CaZr2TeO8 (#65) / DFT-r2SCAN / lowest optical phonon at the zone centre (negative if imaginary): 103.0 cm⁻¹
Ag2Ga2S3Se (#5) / HISS / lowest optical phonon at the zone centre (negative if imaginary): 39.81 cm⁻¹